Simulation summary

Al2SiTe in I-42d by r2SCAN + spin-orbit coupling (remark: The undoped crystal's own electrons and holes change the coefficient by 10 μV/K or more up to 10¹⁸ per cm³ at 900 K, and the second set's often at heavier doping and lower temperature too. Those values hang on the gap, and on giving electrons and holes the same relaxation time. r2SCAN usually makes a gap too narrow. HSE06 gives these bands a gap of 1.45 eV) => undoped carriers of each sign (600 K) 7.3e+14 per cm³, undoped carriers of each sign (900 K) 7e+16 per cm³
Ag2ZnSnTeS3 in #8 by HSE06 + spin-orbit coupling => undoped carriers of each sign (600 K) 6.8e+15 per cm³, undoped carriers of each sign (900 K) 2.4e+17 per cm³
TbCoSi3 (terbium cobalt silicide) in #107 by r2SCAN + spin-orbit coupling (remark: The undoped crystal's own electrons and holes change the coefficient by 10 μV/K or more up to 10²¹ per cm³ at 300 K, up to 10²¹ at 600 K and up to 10²¹ at 900 K, and the second set's often at heavier doping and lower temperature too. Those values, of which some even have their sign reversed, hang on the overlap, and on giving electrons and holes the same relaxation time) => undoped carriers of each sign (300 K) 3.6e+21 per cm³, undoped carriers of each sign (600 K) 3.6e+21 per cm³, undoped carriers of each sign (900 K) 3.7e+21 per cm³
InTe (indium telluride) in #160 by r2SCAN + spin-orbit coupling (remark: The undoped crystal's own electrons and holes change the coefficient by 10 μV/K or more up to 10¹⁸ per cm³ at 900 K, and the second set's often at heavier doping and lower temperature too. Those values hang on the gap, and on giving electrons and holes the same relaxation time. r2SCAN usually makes a gap too narrow. HSE06 gives these bands a gap of 0.90 eV) => undoped carriers of each sign (600 K) 5e+16 per cm³, undoped carriers of each sign (900 K) 8.2e+17 per cm³
Sc2O2Te in #139 by HSE06 + spin-orbit coupling => undoped carriers of each sign (300 K) 2.9e+15 per cm³, undoped carriers of each sign (600 K) 1.3e+18 per cm³, undoped carriers of each sign (900 K) 1.2e+19 per cm³
Y3O3S in #148 by HSE06 + spin-orbit coupling => undoped carriers of each sign (900 K) 7.2e+16 per cm³
BaYCuSe3 in Cmcm by HSE06 + spin-orbit coupling => undoped carriers of each sign (900 K) 1.5e+15 per cm³
Cu4In3AlSe8 (copper indium aluminum selenide) in #1 by HSE06 + spin-orbit coupling => undoped carriers of each sign (600 K) 9e+14 per cm³, undoped carriers of each sign (900 K) 5.1e+16 per cm³
Sr5As4 (strontium arsenide) in #64 by r2SCAN + spin-orbit coupling (remark: The undoped crystal's own electrons and holes change the coefficient by 10 μV/K or more up to 10¹⁸ per cm³ at 600 K and up to 10¹⁹ at 900 K, and the second set's often at heavier doping and lower temperature too. Those values hang on the gap, and on giving electrons and holes the same relaxation time. r2SCAN usually makes a gap too narrow. HSE06 gives these bands a gap of 1.03 eV) => undoped carriers of each sign (600 K) 3.8e+17 per cm³, undoped carriers of each sign (900 K) 6.1e+18 per cm³
intermetallic Ba5Sn3 in #140 by HSE06 + spin-orbit coupling => undoped carriers of each sign (300 K) 5.9e+19 per cm³, undoped carriers of each sign (600 K) 1.1e+20 per cm³, undoped carriers of each sign (900 K) 1.9e+20 per cm³
Au3SnP7 (gold tin phosphide) in #11 by HSE06 + spin-orbit coupling => undoped carriers of each sign (300 K) 1.8e+15 per cm³, undoped carriers of each sign (600 K) 4.8e+17 per cm³, undoped carriers of each sign (900 K) 4.2e+18 per cm³
SrCuSbTe3 in #11 by HSE06 + spin-orbit coupling => undoped carriers of each sign (600 K) 1.6e+16 per cm³, undoped carriers of each sign (900 K) 5.3e+17 per cm³